Task: estimate the r²SCAN+rVV10 result for BiInS$_{3}$ (space group P2$_{1}$/m).
Answer: vibrational free energy (50 K) 30 meV/atom, vibrational free energy (100 K) 25 meV/atom, vibrational free energy (200 K) 4 meV/atom, vibrational free energy (298 K) -28 meV/atom, vibrational free energy (600 K) -169 meV/atom and vibrational free energy (1000 K) -416 meV/atom

Task: estimate the r²SCAN+rVV10 result for a WSTe/phosphorene van der Waals heterostructure.
Answer: binding energy 18.8 meV/Å², spacing 3.73 Å and interface dipole -0.155 eV

Task: estimate the hybrid DFT (HSE06) result for K2AlInSb2 (space group Cm).
Answer: bulk modulus 23 GPa

Task: estimate the hybrid DFT (HSE06) result for Sc2Rh4ZnPb (space group R-3m).
Answer: density of states within about 0.2 eV of the Fermi level 0.131 states/eV per atom

Task: estimate the DFT (r2SCAN) result for Y$_{3}$PtAgAuIn$_{3}$ (space group P$\bar{6}$).
Answer: reflectance (450 nm) 46 %, reflectance (550 nm) 54 %, reflectance (633 nm) 59 % and reflectance (650 nm) 59 %

Q: What does hybrid DFT (HSE06) give for the Sr$_{2}$P$_{2}$O$_{7}$ (011) surface (space group Pnma) (outermost layer Sr, subsurface O, from the bulk band edges)?
A: The surface electron affinity is -0.77 eV.

Q: What does r²SCAN+rVV10 give for Fddd BaAu$_{2}$P$_{4}$(001) with a P2$_{1}$/c tricalcium tungstate (010) overlayer?
A: The shortest distance across is 1.62 Å.

Task: estimate the hybrid DFT (HSE06) result for cobalt on the rhodium site (CoRh) in Rh$_{2}$In$_{9}$ (space group P2$_{1}$/c) (1 in 8).
Answer: density of states within about 0.4 eV of the Fermi level 0.275 states/eV per atom

Q: What does MS0 give for Ir$_{2}$Te (space group P6$_{3}$/mmc) (on the lattice of Pt2Te)?
A: The density of states within about 0.2 eV of the Fermi level is 1.172 states/eV per atom.

Q: What does DFT (r2SCAN) give for Rb2AgPdF6 (space group Fm-3m)?
A: The wavelength (dip in reflectance) is 740 nm and the reflectance (dip in reflectance) is 5 %.

Task: estimate the r²SCAN+rVV10 result for a-Hf$_{0.91}$Ti$_{0.09}$O$_{2}$ (remark: a learned potential made the glass).
Answer: density 8.885 g/cm³, Young's modulus 150.444 GPa, mean coordination of the cations 6.273, mean bond length 2.086 Å and formation energy -3.689 eV/atom

Task: estimate the HSE06 with spin–orbit coupling result for holes in HgCdTeS (space group R3m).
Answer: Seebeck coefficient at 300 K (doping 1e+20 per cm³) 59 μV/K